Computed values

compound	symmetry	case	method	remark	result
ScAlTeO6	P-31c	V_Sc center	r²SCAN with HSE06 band edges	-	photoluminescence linewidth at room temperature for recombination of a conduction-band electron with the defect in charge state -2 0.76 eV
La3CuN	P4/mbm	-	r²SCAN+rVV10	-	abs. cross section per particle volume (small sphere in water, 400–700 nm) 27 μm²/μm³; abs. cross section per particle volume (small sphere in water, 700–1350 nm) 6.8 μm²/μm³
Ag15In4Sn	P4/mmm	-	r²SCAN	-	plasma frequency 7.35 eV; rms band velocity at the Fermi level 11.5 ×10⁵ m/s; ρ0λ product 11.0 ×10⁻¹⁶ Ω m²; smallest principal plasma frequency 6.96 eV; max. plasma freq. 7.54 eV; product of bulk resistivity and mean free path (ρ0λ) along the optimal axis 10.3 ×10⁻¹⁶ Ω m²
C2H4AgN3S2	P21/c	-	r²SCAN+rVV10	-	ΔE(VB1–VB2) 0.00 eV
lanthanum lutetium oxide	P3m1	-	PET-OMat-S (machine-learned potential)	without LO-TO splitting	top zone-centre optical mode 515 1/cm
Y2SnP	R-3m	-	r²SCAN+rVV10	-	ρλ product along the least favorable axis 48.6 ×10⁻¹⁶ Ω m²
hexagonal yttrium indium oxide	P63cm	Mn_In center	HSE	further charges may be stable	photoluminescence linewidth at room temperature for recombination of a conduction-band electron with the defect in charge state +1 0.74 eV
Sc4C2Se	R-3m	-	r²SCAN	the magnetic order is undecided	net magnetic moment μ 0.1 μB/atom